Compound & Symmetry & Theory & Result \\
\hline
CsCeCdSe₃ & Cmcm, #63 & r2SCAN+rVV10 & mean Bader basin volume (Cs) 38.8 Å³; mean Bader basin volume (Ce) 21.2 Å³; mean Bader basin volume (Cd) 20.6 Å³; mean Bader basin volume (Se) 38.9 Å³ \\
CsAg(SeO₄)₂ & C2/m, #12 & r²SCAN & mean Bader basin volume (Cs) 36.2 Å³; mean Bader basin volume (Ag) 15.7 Å³; mean Bader basin volume (Se) 8.2 Å³; mean Bader basin volume (O) 16.1 Å³ \\
RbCaBrCl₂ & P4mm, #99 & r2SCAN+rVV10 & mean Bader basin volume (Rb) 32.0 Å³; mean Bader basin volume (Ca) 12.7 Å³; mean Bader basin volume (Br) 43.1 Å³; mean Bader basin volume (Cl) 36.2 Å³ \\
ZnNiPt₂O₆ & Cmmm, #65 & r2SCAN+U & mean Bader basin volume (Zn) 9.2 Å³; mean Bader basin volume (Ni) 10.9 Å³; mean Bader basin volume (Pt) 12.8 Å³; mean Bader basin volume (O) 10.1 Å³ \\
C₁₃H₁₈BrClO₃ & P2₁, #4 & r2SCAN+rVV10 & mean Bader basin volume (C) 8.0 Å³; mean Bader basin volume (H) 6.4 Å³; mean Bader basin volume (O) 15.5 Å³; mean Bader basin volume (Br) 33.8 Å³; mean Bader basin volume (Cl) 29.7 Å³ \\
Ne & Fm-3m & r2SCAN+rVV10 & mean Bader basin volume (Ne) 16.0 Å³ \\
Ti₂P & I4/mmm, #139 & r²SCAN & mean Bader basin volume (Ti) 11.2 Å³; mean Bader basin volume (P) 21.6 Å³ \\
VNi₉Si₂ & P4/mmm, #123 & r²SCAN & mean Bader basin volume (V) 8.9 Å³; mean Bader basin volume (Ni) 10.7 Å³; mean Bader basin volume (Si) 10.9 Å³ \\
Sc₃Re₂Si₄ & C2/c, #15 & r²SCAN & mean Bader basin volume (Sc) 10.9 Å³; mean Bader basin volume (Re) 20.8 Å³; mean Bader basin volume (Si) 17.9 Å³ \\
La₃RuTe & Pnma, #62 & r2SCAN+rVV10 & mean Bader basin volume (La) 26.1 Å³; mean Bader basin volume (Ru) 31.6 Å³; mean Bader basin volume (Te) 40.8 Å³ \\
Bi₂NiTiO₆ & P2₁/c, #14 & r2SCAN+U & mean Bader basin volume (Bi) 16.4 Å³; mean Bader basin volume (Ni) 8.7 Å³; mean Bader basin volume (Ti) 6.8 Å³; mean Bader basin volume (O) 12.0 Å³ \\
SrSbF & P2₁/m, #11 & r2SCAN+rVV10 & mean Bader basin volume (Sr) 18.9 Å³; mean Bader basin volume (Sb) 38.6 Å³; mean Bader basin volume (F) 17.4 Å³ \\
ordered Hf₀.₈₇₅Zr₀.₁₂₅O₂ & I4̄m2, #119 & r²SCAN & mean Bader basin volume (Hf) 9.7 Å³; mean Bader basin volume (Zr) 9.8 Å³; mean Bader basin volume (O) 11.8 Å³ \\
Tl₂GeS₃ & C2/m, #12 & r2SCAN+rVV10 & mean Bader basin volume (Tl) 28.3 Å³; mean Bader basin volume (Ge) 13.0 Å³; mean Bader basin volume (S) 27.2 Å³ \\
Cu₂MgV₂O₈ & C2/m, #12 & r2SCAN+U & mean Bader basin volume (Cu) 9.5 Å³; mean Bader basin volume (Mg) 4.7 Å³; mean Bader basin volume (V) 7.4 Å³; mean Bader basin volume (O) 13.4 Å³ \\
Mg₃Mn₂Ga & Fd3̄m, #227 & r²SCAN & mean Bader basin volume (Mg) 9.2 Å³; mean Bader basin volume (Mn) 29.5 Å³; mean Bader basin volume (Ga) 24.3 Å³ \\
TcP₂O₇ & P2₁, #4 & r²SCAN & mean Bader basin volume (Tc) 10.5 Å³; mean Bader basin volume (P) 2.8 Å³; mean Bader basin volume (O) 15.7 Å³ \\
MoBe₁₂ & I4/mmm, #139 & r²SCAN & mean Bader basin volume (Mo) 18.2 Å³; mean Bader basin volume (Be) 3.8 Å³ \\
Ag3RuCl8 & C222 & r2SCAN+rVV10 & mean Bader basin volume (Ag) 18.1 Å³; mean Bader basin volume (Ru) 12.5 Å³; mean Bader basin volume (Cl) 27.1 Å³ \\
Fe2TiSi & P4/mmm & r²SCAN & mean Bader basin volume (Fe) 12.2 Å³; mean Bader basin volume (Ti) 8.4 Å³; mean Bader basin volume (Si) 12.3 Å³ \\
CaNb3O6 & Immm & r²SCAN & mean Bader basin volume (Ca) 11.2 Å³; mean Bader basin volume (Nb) 12.2 Å³; mean Bader basin volume (O) 12.4 Å³ \\
InTa₂S₆ & P3̄m1, #164 & r²SCAN & mean Bader basin volume (In) 16.4 Å³; mean Bader basin volume (Ta) 12.0 Å³; mean Bader basin volume (S) 26.0 Å³ \\
CePt2In2 & P21/m & r²SCAN & mean Bader basin volume (Ce) 20.1 Å³; mean Bader basin volume (Pt) 24.0 Å³; mean Bader basin volume (In) 18.8 Å³ \\
Ca₂Ru₂Ga₃ & C2/m, #12 & r²SCAN & mean Bader basin volume (Ca) 14.5 Å³; mean Bader basin volume (Ru) 24.7 Å³; mean Bader basin volume (Ga) 19.8 Å³ \\
Pd8Ga2S & C2/m & r²SCAN & mean Bader basin volume (Pd) 16.0 Å³; mean Bader basin volume (Ga) 11.2 Å³; mean Bader basin volume (S) 13.5 Å³ \\
Y2S6O21 & P-1 & r²SCAN & mean Bader basin volume (Y) 12.2 Å³; mean Bader basin volume (S) 3.6 Å³; mean Bader basin volume (O) 15.3 Å³ \\
Cs₃HgI₃ & R3̄, #148 & r2SCAN+rVV10 & mean Bader basin volume (Cs) 41.0 Å³; mean Bader basin volume (Hg) 48.2 Å³; mean Bader basin volume (I) 60.4 Å³ \\
PdSe₂I₆ & P1̄, #2 & r2SCAN+rVV10 & mean Bader basin volume (Pd) 19.8 Å³; mean Bader basin volume (Se) 24.9 Å³; mean Bader basin volume (I) 42.2 Å³ \\
Ca₂Cu₃AuAs₄ & P4̄m2, #115 & r²SCAN & mean Bader basin volume (Ca) 13.9 Å³; mean Bader basin volume (Cu) 14.4 Å³; mean Bader basin volume (Au) 22.4 Å³; mean Bader basin volume (As) 22.7 Å³ \\
CaLaB₁₂ & P4/mmm, #123 & r²SCAN & mean Bader basin volume (Ca) 13.2 Å³; mean Bader basin volume (La) 19.7 Å³; mean Bader basin volume (B) 9.1 Å³ \\
Sr₂LaPd₂ & P4/mbm, #127 & r²SCAN & mean Bader basin volume (Sr) 21.4 Å³; mean Bader basin volume (La) 34.4 Å³; mean Bader basin volume (Pd) 34.2 Å³ \\
CaGa₂O₄ & Ama2, #40 & r²SCAN & mean Bader basin volume (Ca) 13.2 Å³; mean Bader basin volume (Ga) 9.0 Å³; mean Bader basin volume (O) 16.1 Å³ \\